MgTiCu4 (P4/mmm) was studied in r2SCAN meta-GGA, where its G equals 34.9 GPa, its Young's modulus equals 95.2 GPa, its Poisson coefficient equals 0.36, its density equals 6.68 g/cm^3, its K equals 114 GPa and its A^U equals 19.